| crystal | symmetry | case | functional | remark | result |
|---|---|---|---|---|---|
| CsRbCaCl4 | I4mm | +1.2% biaxial strain in the (001) plane | DFT (LDA) | - | E(ε) − E(0) 1.664 meV/atom; average of the two in-plane principal stresses (tension taken as positive) 0.695 GPa |
| ZrMoS4 | Pmmn | +3.6% uniaxial strain along [100] | GFN1-xTB (tight binding) | doubtful: it relaxed to a cell whose proportions differ from the given one's by over 8% | E(ε) − E(0) 6.986 meV/atom; uniaxial stress (tension positive) 2.879 GPa |
| Mg2CuGaSe4 | I-42m | +1.6% uniaxial strain along [110] | DFT-r2SCAN | - | E(ε) − E(0) 1.230 meV/atom; uniaxial stress (tension positive) 1.012 GPa |
| K4H2ClBr | P2/m | +1.5% biaxial strain in the (001) plane | PBEsol+D3 | - | E(ε) − E(0) 0.897 meV/atom; average of the two in-plane principal stresses (tension taken as positive) 0.344 GPa |
| TaWMo4CuIr | Pmm2 | +3% biaxial strain in the (010) plane, other dimensions held | MACE-MPA-0 (machine-learned potential) | - | E(ε) − E(0) 47.68 meV/atom; average of the two in-plane principal stresses (tension taken as positive) 14.80 GPa |
| ferroelectric LiNbO3 | R3c | +1.2% shear strain between [0001] and [1-100] | DFT-r2SCAN | - | E(ε) − E(0) 0.278 meV/atom; τ_shear 0.703 GPa |
| CsI2 | C2/m | +1% biaxial strain in the (100) plane | PET-OMAD-S (machine-learned potential) | - | E(ε) − E(0) 0.427 meV/atom; average of the two in-plane principal stresses (tension taken as positive) 0.129 GPa |
| InAlPSb | R3m | +2.4% uniaxial strain along [1-100] | DFT-HSE06 | - | E(ε) − E(0) 4.485 meV/atom; uniaxial stress (tension positive) 2.154 GPa |
| SrCu2SiS4 | I-42m | +3.6% biaxial strain in the (001) plane | DFT-PBEsol | - | E(ε) − E(0) 12.88 meV/atom; average of the two in-plane principal stresses (tension taken as positive) 3.204 GPa |
| 8H-SiC | P63mc | -1.5% uniaxial strain along [1-100] | DFT-r2SCAN | - | E(ε) − E(0) 3.647 meV/atom; uniaxial stress (tension positive) -7.558 GPa |
| Sn2O3 | C2/m | +1% biaxial strain in the (001) plane | MACE-MPA-0+D3(BJ) (machine-learned potential) | - | E(ε) − E(0) 0.903 meV/atom; average of the two in-plane principal stresses (tension taken as positive) 0.944 GPa |
| PbCdBr2I2 | C2/m | +1.12% shear strain between [010] and [001] | r2SCAN+D3(BJ) | - | E(ε) − E(0) 0.168 meV/atom; τ_shear 0.133 GPa |
| Cs2PoI6 | Fm-3m | +1.5% biaxial strain in the (110) plane | PET-MAD-S 1.6 (machine-learned potential) | - | E(ε) − E(0) 1.442 meV/atom; average of the two in-plane principal stresses (tension taken as positive) 0.317 GPa |
| TiRuAl2 | F-43m | +2.25% biaxial strain in the (111) plane, other dimensions held | DFT-PBEsol | - | E(ε) − E(0) 17.59 meV/atom; average of the two in-plane principal stresses (tension taken as positive) 8.388 GPa |
| LiNbO3-type ZnTiO3 | R3c | +1.2% uniaxial strain along [0001] | PET-OMAD-S (machine-learned potential) | - | E(ε) − E(0) 0.871 meV/atom; uniaxial stress (tension positive) 2.281 GPa |
| Cu3AgGa2Al2Te8 | C2 | +1.6% biaxial strain in the (001) plane | DFT-r2SCAN | - | E(ε) − E(0) 4.442 meV/atom; average of the two in-plane principal stresses (tension taken as positive) 1.574 GPa |